Calculated properties

Calculations on Nb4SiC2S [P-6m2, hexagonal] with r2SCAN meta-GGA yield a states at the Fermi level of 0.42 per eV per atom. With r2SCAN meta-GGA, we obtain for Sr2Mg3Au6 [R-3c] a states at the Fermi level of 0.35 per eV per atom. Calculations on Hf4ZnSnC2 [P-6m2] with r2SCAN meta-GGA yield a states at the Fermi level of 0.29 per eV per atom. Calculations on DyFeC2 [Amm2] with r2SCAN meta-GGA yield a states at the Fermi level of 0.14 per eV per atom. With r2SCAN+rVV10, we obtain for ScHfTe4 [P2/m, monoclinic] a states at the Fermi level of 0.34 per eV per atom. With r2SCAN meta-GGA, we obtain for LaCuGeN [P4/nmm] a states at the Fermi level of 0.21 per eV per atom. With r2SCAN+rVV10, we obtain for Bi2CuZrS5 [Cmc21] a states at the Fermi level of 0.23 per eV per atom. With r2SCAN meta-GGA, we obtain for YRuGa2 [P21/m, monoclinic] a states at the Fermi level of 0.48 per eV per atom. With r2SCAN meta-GGA, we obtain for Ag2Au5Zn [I4/mmm, tetragonal] a states at the Fermi level of 0.29 per eV per atom. With r2SCAN meta-GGA, we obtain for BaCm(PO4)2 [C2/c] a states at the Fermi level of 0.44 per eV per atom. With r2SCAN meta-GGA, we obtain for Sc5IrPt4 [P4/mmm, tetragonal] a states at the Fermi level of 0.49 per eV per atom. With r2SCAN meta-GGA, we obtain for Pt6InBi [P4/mmm] a states at the Fermi level of 0.37 per eV per atom. With r2SCAN meta-GGA, we obtain for La15FeGe9 [P63mc] a states at the Fermi level of 0.66 per eV per atom. With r2SCAN meta-GGA, we obtain for Pd6Ge2Sb [P-62m, hexagonal] a states at the Fermi level of 0.17 per eV per atom. Calculations on Ag2SnTe3 [Imm2] with r2SCAN+rVV10 yield a states at the Fermi level of 0.089 per eV per atom. Calculations on NaBa3PdO6 [R-3c, rhombohedral] with r2SCAN meta-GGA yield a states at the Fermi level of 0.60 per eV per atom. With r2SCAN meta-GGA, we obtain for Tm8CoIn3 [P63mc] a states at the Fermi level of 0.11 per eV per atom. With r2SCAN meta-GGA, we obtain for PdPt2Ga2 [R-3m, rhombohedral] a states at the Fermi level of 0.20 per eV per atom. With r2SCAN meta-GGA, we obtain for Ti2Pt4Cu3 [C2/m, monoclinic] a states at the Fermi level of 0.47 per eV per atom. With r2SCAN+rVV10, we obtain for Ag3InCl7 [Cm] a states at the Fermi level of 0.38 per eV per atom. With r2SCAN meta-GGA, we obtain for MgCu14Si [Amm2, orthorhombic] a states at the Fermi level of 0.31 per eV per atom. Calculations on Y3Ir2 [R-3] with r2SCAN meta-GGA yield a states at the Fermi level of 0.54 per eV per atom. Calculations on YPt7Sb2 [I4/mmm, tetragonal] with r2SCAN meta-GGA yield a states at the Fermi level of 0.27 per eV per atom. With r2SCAN+rVV10, we obtain for BaHgPuTe3 [P21/m] a states at the Fermi level of 0.20 per eV per atom. Calculations on Ta8W2Ru [C2/m, monoclinic] with r2SCAN meta-GGA yield a states at the Fermi level of 0.76 per eV per atom. With r2SCAN meta-GGA, we obtain for VCoRh2 [P4/mmm, tetragonal] a states at the Fermi level of 0.61 per eV per atom. Calculations on La2ZnScSe5 [Cmc21, orthorhombic] with r2SCAN meta-GGA yield a states at the Fermi level of 0.24 per eV per atom. Calculations on Ta2Ni9Ag [P4/mmm] with r2SCAN meta-GGA yield a states at the Fermi level of 0.26 per eV per atom. Calculations on Ba2LaS3 [P-3m1] with r2SCAN+rVV10 yield a states at the Fermi level of 0.29 per eV per atom. Calculations on VRuIr6 [P4/mmm] with r2SCAN meta-GGA yield a states at the Fermi level of 0.81 per eV per atom. With r2SCAN meta-GGA, we obtain for TiNbGe [P4/nmm, tetragonal] a states at the Fermi level of 0.48 per eV per atom.